{"formula": "Sc8InSe3S9", "sg": "P-3m1", "xc": "r2SCAN", "volume of the unit cell (21 atoms) [Å³]": 510.7}
{"formula": "ordered Cd0.4Zn0.6Se0.6Te0.2S0.2", "sg": "Cm", "xc": "PET-OMat-S (machine-learned potential)", "cell volume [Å³]": 525.5, "number of atoms in the cell": 20, "volume per atom [Å³]": 26.27}
{"formula": "1T-Nb2CS2", "xc": "r2SCAN+D3(BJ)", "unit cell volume [Å³]": 79.44, "number of formula units Z": 1}
{"formula": "Cu1 Li2 Sn2", "sg": "I4_1/amd", "xc": "r2SCAN", "unit-cell volume [Å³]": 376.7, "number of atoms in the cell": 20}
{"formula": "KTaS5", "sg": "C2221", "xc": "r2SCAN+rVV10", "volume of the unit cell (28 atoms) [Å³]": 692.7, "volume per atom [Å³]": 24.74}
{"formula": "N2 Sc1 Ti1", "sg": "P4/mmm", "xc": "r2SCAN", "unit cell volume (Z = 1) [Å³]": 41.56}
{"formula": "K2 Mg2 O6 Te1", "sg": "C2/m", "xc": "r2SCAN", "cell volume [Å³]": 303.8, "number of atoms in the cell": 22}
{"formula": "Au4 Bi2 P2 Pb1 Si1", "sg": "Amm2", "xc": "PBEsol", "unit cell volume (20 atoms) [Å³]": 492.5}
{"formula": "Cr1 Mg1 N4 Zn2", "sg": "Pmn2_1", "xc": "r2SCAN", "conventional cell volume [Å³]": 184.2, "number of formula units Z": 2}
{"formula": "Ba6 N6 O1 Re2", "sg": "R-3", "xc": "PBEsol", "unit-cell volume (hexagonal axes, Z = 3) [Å³]": 959.3, "volume per atom [Å³]": 21.32}
{"formula": "Cd2 Cl9 Cs3 Cu1", "sg": "C2/m", "xc": "r2SCAN+U+rVV10", "unit-cell volume [Å³]": 811.5, "number of formula units Z": 2}
{"formula": "Al8 Co3 Pt2 Rh1", "sg": "Cm", "xc": "r2SCAN+rVV10", "unit cell volume (28 atoms) [Å³]": 383.5, "volume per atom [Å³]": 13.70}
{"formula": "ordered HfGeSe0.5S0.5", "sg": "P4mm", "xc": "LDA", "unit cell volume [Å³]": 103.3, "number of atoms in the cell": 6}
{"formula": "Er3 In1 O1", "sg": "Pm-3m", "xc": "PBEsol", "unit cell volume (Z = 1) [Å³]": 105.8, "volume per atom [Å³]": 21.17}
{"formula": "Cs1 F2 I1 Pb1", "sg": "Pmmm", "xc": "RPBE", "cell volume [Å³]": 343.3, "number of atoms in the cell": 10}
{"formula": "TiSiC2", "sg": "P63mc", "xc": "PBEsol", "volume of the unit cell (8 atoms) [Å³]": 92.46}